Q: What does DD-RSH-CAM, as a correction to r2SCAN+rVV10 give for a (112̄2) slab of trigonal SrAs₂O₆ (space group P3̄1m, #162)?
A: The depth of the valence band maximum below the vacuum level from DD-RSH-CAM is 9.55 eV and the surface DD-RSH-CAM electron affinity is 1.86 eV.

Q: What does DD-RSH-CAM, as a correction to r2SCAN+rVV10 give for the (001) surface of Y2Hf2O5Se2 (space group I4/mmm)?
A: The depth of the valence band maximum below the vacuum level from DD-RSH-CAM is 6.80 eV and the surface DD-RSH-CAM electron affinity is 3.24 eV.